Computed values

crystal & symmetry & functional & remark & net moment per formula unit [μB] \\
\hline
layered perovskite K$_2$ZnF$_4$ & - & r²SCAN0 & - & 0.00 \\
Ta$_3$B$_8$ & P6/mmm, hexagonal & r2SCAN meta-GGA & - & 0.00 \\
Li$_6$NI$_3$ & Fm-3m, cubic & r2SCAN meta-GGA & - & 0.00 \\
BeNi$_2$F$_9$ & P1, triclinic & r²SCAN+U & the magnetic order is undecided & 3.0 \\